Ti3OsIr in #107 by DFT-r2SCAN → magnetic moment 0.00 μB/atom
CsRb2PuF6 in #14 by r²SCAN+U → energy above hull 34 meV/atom, density 4.75 g/cm³
Ag6SeSF2 in #1 by HSE06 + SOC → undoped conductivity over relaxation time (900 K) 0.0026 ×10¹⁸ per Ω m s
Zr2CoGe in #11, (001) surface, 13.7 Å film by DFT-PBEsol → work function 2.99 eV
BaCa2SeO6 in #148 by PET-OMat-S (machine-learned potential) → lowest optical phonon at the zone centre (negative if imaginary) 104.0 cm⁻¹
Pd8Cu2Sn in C2/m by DFT-r2SCAN (remark: metallic, and in good metals electrons carry most of the heat) → bulk over shear modulus 3.50, longitudinal sound speed 4.62 km/s, transverse sound speed 2.10 km/s, mean sound speed 2.37 km/s, Debye temperature 288 K, minimum lattice thermal conductivity 0.82 W/(m K)
BaCu2Si in #166, neutral Si vacancy, 32-atom cell, from the pure elements by r²SCAN+SOC (remark: doubtful: it includes the strain energy of another functional's geometry) → formation energy 2.66 eV
CaSO4 in #31 by DFT-PBEsol → shear modulus (Hill average) 26.35 GPa, Young's modulus (Hill average) 68.29 GPa, Poisson's ratio (Hill average) 0.296, longitudinal speed of sound in a polycrystal 5.540 km/s, transverse speed of sound in a polycrystal 2.984 km/s [experiment: CaSO4 (anhydrite, Cmcm): shear modulus = 29.3 GPa (298 K, Voigt-Reuss-Hill average), Young's modulus = 87 GPa, Poisson's ratio = 0.26, longitudinal speed of sound = 5640 m/s, or 5.64 km/s, transverse speed of sound = 3.4 km/s]